DFT results

When EuZn2Sn2 (P4/nmm) is calculated with r2SCAN, the average atomic basin volume of europium from Bader analysis is 22.5 Å^3, the average atomic basin volume of zinc from Bader analysis is 18.7 Å^3 and the average atomic basin volume of tin from Bader analysis is 29.3 Å^3.
We ran r2SCAN on Be2TeSe (P-4m2) (at 300 K) and found that its lattice thermal conductivity along the a axis within a single 100 nm grain is 21 W/(m K), its single-grain lattice thermal conductivity κl (b axis, 100 nm grain) is 21 W/(m K) and its κL ∥ c (within one 100 nm grain) is 15 W/(m K).
We ran r2SCAN on NaPdO(AsO4) (C2/c) and found that its plasma energy is 0.85 eV, its vF,rms is 1.27 ×10⁵ m/s, its figure of merit ρ0λ is 91.8 ×10⁻¹⁶ Ω m², its ωp,min is 0.78 eV, its largest principal value of ωp is 0.96 eV and its ρ0λ along the best axis is 74.7 ×10⁻¹⁶ Ω m².
We ran r2SCAN on RbIrS2 (R3m) and found that its convex hull distance ΔE_hull is 6 meV per atom, its cohesive energy per atom is 4.28 eV atom⁻¹, its mass density is 6.68 g cm⁻³ and its formation enthalpy with spin-orbit coupling is -0.835 eV atom⁻¹.